Simulation summary

Within r2SCAN+rVV10, a PtCoO2(0001) (R-3m)/Co3O4(111) (Fd-3m) stack is found to have a minimum atom–atom distance between film and substrate of 2.08 angstrom.
a Co(100) (Fm-3m)/Cs2P3(001) (Fmmm) stack was studied in r2SCAN+rVV10, where its minimum atom–atom distance between film and substrate equals 3.27 angstrom and its interface dipole (ID) equals 3.05 eV.
Within r2SCAN+rVV10, R-3m PdCoO2(0001) on Fm-3m CdO(100) is found to have a minimum atom–atom distance between film and substrate of 2.15 angstrom and an interface dipole (ID) of 0.880 eV.
Within r2SCAN+rVV10, a TiN(100) (Fm-3m)/BaMgF4(010) (Cmc2_1) stack is found to have a minimum atom–atom distance between film and substrate of 2.20 angstrom and an interface dipole (ID) of 0.886 eV.
P4/nmm BaZrN2(001) on Fd-3m Ge(100) was studied in r2SCAN+rVV10, where its minimum atom–atom distance between film and substrate equals 2.00 angstrom and its interface dipole (ID) equals -4.68 eV.
Within r2SCAN+rVV10, a La(0001) (P6_3/mmc)/RbTbSe2(0001) (R-3m) stack is found to have a minimum atom–atom distance between film and substrate of 4.15 angstrom and an interface dipole (ID) of 1.57 eV.
a SiO2(110) (I-42d)/AlInN2(010) (Pmc2_1) [wurtzite (10-10)] stack was studied in r2SCAN+rVV10, where its minimum atom–atom distance between film and substrate equals 1.70 angstrom.
Within r2SCAN+rVV10, an YCu5(0001) (P6/mmm)/PbS(111) (Fm-3m) stack is found to have a minimum atom–atom distance between film and substrate of 2.22 angstrom.
Within r2SCAN+rVV10, a CoB(210) (Pnma)/BN(100) (F-43m) stack is found to have a minimum atom–atom distance between film and substrate of 1.52 angstrom and an interface dipole (ID) of 0.99 eV.
Within r2SCAN+rVV10, an YPt2(111) (Fd-3m)/AlPO4(0001) (P3_121) stack is found to have a minimum atom–atom distance between film and substrate of 2.16 angstrom and an interface dipole (ID) of -2.17 eV.
Within r2SCAN+rVV10, a TaN(100) (Fm-3m)/TeO2(101) (P4_12_12) stack is found to have a minimum atom–atom distance between film and substrate of 1.87 angstrom and an interface dipole (ID) of -0.98 eV.
a MoSi2(001) (I4/mmm)/AlSb(110) (F-43m) stack was studied in r2SCAN+rVV10, where its minimum atom–atom distance between film and substrate equals 2.46 angstrom and its interface dipole (ID) equals -0.09 eV.
Within r2SCAN+rVV10, a ScAl3(100) (Pm-3m)/Ba2PdF6(100) (Cmce) stack is found to have a minimum atom–atom distance between film and substrate of 1.98 angstrom.
a Si3N4(10-10) (P31c)/C(110) (Fd-3m) stack was studied in r2SCAN+rVV10, where its minimum atom–atom distance between film and substrate equals 1.43 angstrom.
Within r2SCAN+rVV10, an IrO2(110) (P4_2/mnm)/AlN(10-10) (P6_3mc) stack is found to have a minimum atom–atom distance between film and substrate of 1.49 angstrom and an interface dipole (ID) of 1.23 eV.
P42/mnm RuO2(100) on P4/nmm WO3(001) was studied in r2SCAN+rVV10, where its minimum atom–atom distance between film and substrate equals 1.90 angstrom and its interface dipole (ID) equals -0.89 eV.
Within r2SCAN+rVV10, an Os(0001) (P6_3/mmc)/TaP(001) (I4_1md) stack is found to have a minimum atom–atom distance between film and substrate of 2.61 angstrom and a Φ(Os) − Φ(TaP) of 0.846 eV.
Within r2SCAN+rVV10, a Ga(001) (Cmce)/ZnS(110) (F-43m) stack is found to have a minimum atom–atom distance between film and substrate of 2.37 angstrom and an interface dipole (ID) of -0.653 eV.
a Co2MnAl(100) (Fm-3m)/Cu2ZnGeSe4(001) (I-42m) stack was studied in r2SCAN+rVV10, where its minimum atom–atom distance between film and substrate equals 2.38 angstrom and its interface dipole (ID) equals -0.41 eV.
a NiB(010) (Cmcm)/CdS(100) (F-43m) stack was studied in r2SCAN+rVV10, where its minimum atom–atom distance between film and substrate equals 1.89 angstrom and its interface dipole (ID) equals -1.09 eV.
Within r2SCAN+rVV10, an YbPd(111) (Pm-3m)/CdSe(10-10) (P6_3mc) stack is found to have a minimum atom–atom distance between film and substrate of 2.65 angstrom.
Within r2SCAN+rVV10, a TaN(11-20) (P-62m)/SnTe(100) (Fm-3m) stack is found to have a minimum atom–atom distance between film and substrate of 2.31 angstrom.
Within r2SCAN+rVV10, a Ta3B2(100) (P4/mbm)/SiB3(010) (Imma) stack, coincidence cell 2 is found to have a minimum atom–atom distance between film and substrate of 1.99 angstrom and an interface dipole (ID) of -1.20 eV.
Within r2SCAN+rVV10, Pm-3m TmIn3(100) on F-43m SiC(110) is found to have a minimum atom–atom distance between film and substrate of 2.28 angstrom and an interface dipole (ID) of -1.74 eV.
Within r2SCAN+rVV10, an Ag(111) (Fm-3m)/BaMg2As2(10-11) (P-3m1) stack, coincidence cell 3 is found to have a minimum atom–atom distance between film and substrate of 2.60 angstrom and an interface dipole (ID) of 1.60 eV.
Within r2SCAN+rVV10, a CoSi(100) (P2_13)/Bi12SiO20(100) (I23) stack is found to have a minimum atom–atom distance between film and substrate of 1.67 angstrom and an interface dipole (ID) of 0.495 eV.
Within r2SCAN+rVV10, a V3Sb(100) (Pm-3n)/Cs2S3(010) (Cmc2_1) stack is found to have a minimum atom–atom distance between film and substrate of 2.12 angstrom and an interface dipole (ID) of 1.32 eV.
an Ag(110) (Fm-3m)/LaLuO3(100) (Pnma) stack was studied in r2SCAN+rVV10, where its minimum atom–atom distance between film and substrate equals 2.21 angstrom and its interface dipole (ID) equals 0.761 eV.
P63/mcm Ti5Si3(10-10) on Cmcm MgTi2O5(001) was studied in r2SCAN+rVV10, where its minimum atom–atom distance between film and substrate equals 1.90 angstrom and its interface dipole (ID) equals -0.17 eV.
Within r2SCAN+rVV10, a Co2Si(101) (Pnma)/Bi2Te3(0001) (R-3m) stack is found to have a minimum atom–atom distance between film and substrate of 2.42 angstrom.
Fm-3m Cu(111) on R-3m Ba3V2O8(0001) was studied in r2SCAN+rVV10, where its minimum atom–atom distance between film and substrate equals 3.11 angstrom and its interface dipole (ID) equals 1.45 eV.
Within r2SCAN+rVV10, a Ta2C(01-11) (P-3m1)/KBiS2(10-14) (R-3m) stack is found to have a minimum atom–atom distance between film and substrate of 2.43 angstrom.